SiGe (P63/mmc) | PET-OMat-S (machine-learned potential) | unit cell volume 73.68 Å³ | number of formula units Z 2 | volume per atom 18.42 Å³
orthorhombic HfIrAl2 (Cmcm) | DFT (PBEsol) | unit cell volume 265.6 Å³ | number of atoms in the cell 16 | volume per atom 16.60 Å³
cubic Cs2ThBr6 (Fm-3m) | PET-OMat-S (machine-learned potential) | unit cell volume (36 atoms) 1555 Å³
rhombohedral HgCdSe2 (R3m) | r2SCAN meta-GGA | unit cell volume (hexagonal axes) 700.7 Å³ | number of atoms in the cell 24
monoclinic Al4InNPAs3 (Cm) | GFN1-xTB (tight binding) | unit cell volume 403.9 Å³ | number of atoms in the cell 20
CaMnPH (P63mc) | DFT (PBEsol) (remark: not the ground state) | unit cell volume (Z = 2) 127.0 Å³
tetragonal KCaCo4As4 (P4/mmm) | r2SCAN meta-GGA | unit cell volume (10 atoms) 178.7 Å³
tetragonal MoPt2 (I4/mmm) | r2SCAN meta-GGA | unit cell volume (Z = 2) 92.85 Å³
tetragonal Pt2CoAl3 (P4/mmm) | r²SCAN-L | unit cell volume (6 atoms) 80.78 Å³
rhombohedral MnTiS3 (R-3) | r2SCAN meta-GGA | unit cell volume (hexagonal axes, Z = 6) 554.7 Å³
orthorhombic In2Al2PSb3 (Pmm2) | DFT (PBEsol) | unit cell volume 234.0 Å³ | number of formula units Z 1 | volume per atom 29.25 Å³
trigonal Mn2GeTaSe6 (P3m1) | r²SCAN+rVV10 | unit cell volume (Z = 4) 846.8 Å³